First-principles data

Task: estimate the PET-OMAD-S (machine-learned potential) result for AgAu2CuGe8P8 (P2, No. 3).
Answer: unit cell volume 370.1 Å³, number of formula units Z 1 and volume per atom 18.51 Å³

Q: What does PBE give for InGaPAs (R3m)?
A: The unit-cell volume (hexagonal axes) is 301.0 Å³ and the number of formula units Z is 3.